Calculations on LuSbI6 (C2) (+2% biaxial strain in the (001) plane) with rVV10 yield a cell volume per atom of 43 A^3/atom.
Calculations on the (100) surface of Nb3Rh7 (C2/m) (6.9 Å film) with PBEsol yield an electron work function of 4.0 eV.
Calculations on V_{Cu} in ordered CuGaTe1.5S0.5 (C2) with r²SCAN+rVV10 with HSE06 band edges yield a trap level E_t − E_v (-1/0) of 0.04 eV and a trap depth E_c − E_t (-1/0) of 1.44 eV.
With perturbation theory (r²SCAN), we obtain for SrCaPb (Pnma) an AMSET input high-frequency relative permittivity of 14.6.